Simulation summary

## BaSrPb in Pnma
HSE06 results
net moment: 0.00 μB/atom

## rhombohedral BiAlO3 in R3c
r²SCAN results
net moment: 0.00 μB/atom

## Tl2SeCl6 in #225
r2SCAN+rVV10 results
net moment: 0.00 μB/atom

## RhSbTe in #29
r²SCAN results
net moment: 0.00 μB/atom

## ZrSe3 in #11
r2SCAN+D4 results
net moment: 0.00 μB/atom

## Zr5Nb3Cd2Al4 in #6
r²SCAN results
net moment: 0.00 μB/atom

## BaMg3Se4 in #121
HSEsol results
net moment: 0.00 μB/atom

## Cd(OH)2·H2O in #31
r2SCAN+D3 results
net moment: 0.00 μB/atom

## ThRuIrAs2 in #129
r²SCAN results
net moment: 0.00 μB/atom

## CrSeCl in #216
r2SCAN+rVV10 results
net moment: 0.00 μB/atom

## SrPbS2 in #141
r2SCAN+rVV10 results
net moment: 0.00 μB/atom

## LuInGa2O6 in #33
r²SCAN results
net moment: 0.00 μB/atom

## SrPdAg in #187
r²SCAN results
net moment: 0.00 μB/atom

## YPd2Be3 in #191
r²SCAN results
net moment: 0.00 μB/atom

## Mn2IrPt in #225
PBE results
net moment: 0.00 μB/atom

## LaOs3B2 in #191
r²SCAN results
net moment: 0.00 μB/atom

## Fe4ZrN5 in #82
r²SCAN results
net moment: 0.00 μB/atom

## NaBe4P3 in #63
r2SCAN+rVV10 results
net moment: 0.00 μB/atom

## Fe4Co in #69, +3% uniaxial deformation along [100]
RPBE results
net moment: 2.27 μB/atom

## BeCN2 in #57
r²SCAN results
net moment: 0.00 μB/atom

## LuMn3BeSi in #187
r²SCAN results
net moment: 0.00 μB/atom

## La3CuIn5 in #189
PBEsol results
net moment: 0.00 μB/atom

## LiAuBr2 in #166
r2SCAN+D4 results
net moment: 0.00 μB/atom

## Cs2GeSe4 in #12
r2SCAN+rVV10 results
net moment: 0.00 μB/atom

## Sc4TaN5 in #166
r²SCAN results
net moment: 0.00 μB/atom

## Ca3In4N3 in #139
r2SCAN+rVV10 results
net moment: 0.00 μB/atom

## InGaS3 in #164
optB86b-vdW results
net moment: 0.00 μB/atom

## BeV2SiO8 in #81
r²SCAN results
net moment: 0.00 μB/atom

## CoIn2 in #70
PBE results
net moment: 0.00 μB/atom

## CaAu2 in Imma
r²SCAN results
net moment: 0.00 μB/atom

## Sc2OsPt3Zn2 in R3m
r²SCAN results
net moment: 0.00 μB/atom

## monoclinic Li2ZrO3 in #15
r2SCAN+rVV10 results
net moment: 0.00 μB/atom